First-principles data

alpha-Eu$_{2}$GeS$_{4}$, Eu-151 Mossbauer data; DFT-r2SCAN; mean isomer shift δ with respect to EuF$_{3}$: -12.9 mm/s
LiEuPS$_{4}$ (I4$_{1}$/acd), Eu-151 Mossbauer data; DFT-r2SCAN; mean isomer shift δ with respect to EuF$_{3}$: -13.8 mm/s
Eu3Pd2Sn2 (Pbcm), 151Eu Mössbauer spectrum; DFT-r2SCAN; mean isomer shift δ with respect to EuF$_{3}$: -8.0 mm/s